r²SCAN gives Y3Co8Ge (P63/mmc) a total magnetic moment per formula unit of 10.01 μB.

LDA predicts that Cr<sub>2</sub>W<sub>3</sub>N<sub>5</sub> (P-6m2) (remark: doubtful) has a net moment of 0.02 μB per formula unit.